Computed values

crystal, space group, functional, result
SiC2, P-3m1, non-SCC DFTB (tight binding), unit-cell volume (Z = 2) 55.98 Å³
MgCd, "Pm-3m, cubic", r²SCAN+rVV10, unit-cell volume 41.28 Å³; number of atoms in the cell 2; volume per atom 20.64 Å³
VMn2CoSb2, "P-4m2, tetragonal", DFT-r2SCAN, unit-cell volume 106.8 Å³; number of formula units Z 1
LaCuOSe (lanthanum copper oxyselenide), "P4/nmm, tetragonal", SevenNet-0 (machine-learned potential), unit-cell volume (Z = 2) 146.9 Å³
GeO2, P-31m, DFT-r2SCAN, unit-cell volume (9 atoms) 82.17 Å³
LaCo2NiC, "P4/mmm, tetragonal", r²SCAN+rVV10, unit-cell volume (Z = 1) 63.18 Å³; volume per atom 12.64 Å³
CdRhNiHg, "F-43m, cubic", HISS, unit-cell volume 249.9 Å³; number of formula units Z 4
Li2AuBi, "Cmcm, orthorhombic", DFT-PBEsol, unit-cell volume 325.0 Å³; number of atoms in the cell 16